rhombohedral sodium lithium cadmium iodide Na$_{3}$Li$_{3}$CdI$_{8}$ (space group R-3m, No. 166)
functional: r2SCAN+rVV10
asymmetry parameter η of the Cd EFG tensor: 0.00

LaPtSb (space group P63/mmc)
functional: r2SCAN+rVV10
asymmetry parameter η of the La EFG tensor: 0.00
main component V$_{zz}$ of the EFG tensor at Sb: -14.7 ×10²¹ V/m²
asymmetry parameter η of the Sb EFG tensor: 0.00